Simulation summary

AgGaSr₂ (space group P4/mmm) was studied in PET-OMat-S (machine-learned potential), where its conventional cell volume (Z = 1) equals 119.7 Å³ and its volume per atom equals 29.93 Å³. Within r²SCAN+D4, ordered BiOI₀.₅Cl₀.₅ (space group P4mm) is found to have a volume of the unit cell (6 atoms) of 131.0 Å³. Within r2SCAN, Cr₅Mn (space group Cmmm) is found to have a conventional cell volume (12 atoms) of 133.1 Å³ and a volume per atom of 11.09 Å³. Within HSEsol, Al₂InP₃ (space group Cmc2₁) is found to have a unit-cell volume (24 atoms) of 520.1 Å³. Within r2SCAN, Ca₃Ni₄P₄ (space group Immm) is found to have a volume of the conventional unit cell (Z = 2) of 348.5 Å³ and a volume per atom of 15.84 Å³. Pt2Te (space group P63/mmc) was studied in HISS, where its unit cell volume (6 atoms) equals 114.5 Å³. Ni₂Zn₃Zr (space group P6/mmm) was studied in LDA, where its cell volume equals 79.12 Å³ and its number of atoms in the cell equals 6. ordered CdS₀.₅Se₀.₅ (space group R3̄m) was studied in SevenNet-l3i5 (machine-learned potential), where its cell volume (hexagonal axes, 12 atoms) equals 267.4 Å³. BaRhZn3 (space group Imma) was studied in r2SCAN, where its cell volume V equals 446.4 Å³, its number of atoms in the cell equals 20 and its volume per atom equals 22.32 Å³. Within HSE06, SbTiZn₅ (space group P4/mmm) is found to have a volume of the unit cell of 123.8 Å³, a number of formula units Z of 1 and a volume per atom of 17.68 Å³. Within LDA, NbNiSn (space group F4̄3m) is found to have a unit cell volume of 203.9 Å³ and a number of formula units Z of 4. TiVWSi6 (space group Fmm2) was studied in LDA, where its volume of the unit cell (Z = 4) equals 471.3 Å³. Within r2SCAN, 1:2 ordered perovskite barium cobalt niobate is found to have a cell volume of 205.2 Å³, a number of formula units Z of 1 and a volume per atom of 13.68 Å³. Within rVV10, C₁₀Mn₂O₁₀Zn (space group P1̄) is found to have a unit cell volume of 339.2 Å³ and a number of atoms in the cell of 23. Ba2CuAuO4 (space group P4/mmm) was studied in MACE-MPA-0 (machine-learned potential), where its cell volume equals 141.1 Å³ and its number of formula units Z equals 1. CuPdSc₂ (space group Fm3̄m) was studied in LDA, where its volume of the conventional unit cell (16 atoms) equals 262.2 Å³ and its volume per atom equals 16.39 Å³.